Simulation summary

1. Ag4AsSe4Cl (I-4), temperature: 600: PET-MAD, anharmonic (SCPH), on a structure that the potential relaxed and DFT didn't vibrational entropy at 600 K by SCPH in a learned potential 615 J/(mol K), temperature from which it is stable by SCPH in a learned potential 0.0 K, anharmonicity σ, without zero-point motion, at 600 K by SCPH in a learned potential 0.49